First-principles data

* ordered ScGa4.5Al0.5 [No. 123]: DFT (r2SCAN) volume 17.1 Å³/atom
* Sr2AuGe [No. 123]: DFT (r2SCAN) daylight through a 10 nm film 48 %, width of hyperbolic range 0.00 eV, mean interband ε2 from 800 to 2500 nm 28